## AlB2N2P (I-4m2, No. 119), (001) plane strained biaxially by +2.4%, remaining dimensions unchanged
GGA-PBEsol results
hole effective mass m_h* harmonically averaged over directions: 0.396 m_e
strain energy: 15.88 meV per atom
mean in-plane stress σ_∥ (positive = tensile): 10.95 GPa

## beta-HgS
GGA-PBE results
shear modulus (VRH average): 15.74 GPa
Young's modulus E in the Hill approximation: 42.75 GPa
elastic modulus C11: 61.31 GPa
elastic modulus C12: 44.81 GPa
elastic modulus C44: 24.21 GPa
Voigt-Reuss-Hill Poisson ratio ν_VRH: 0.358
experiment: C11 81.3 GPa (β, 300 K), C12 62.2 GPa (β, 300 K), C44 26.4 GPa (β, 300 K)

## ZrMoN2 (P-6m2)
GGA-PBE results
formation enthalpy: -0.90 eV/atom

## Ti6Mn7H2 (C2, No. 5)
r²SCAN results
maximum local moment m_max: 2.98 Bohr magnetons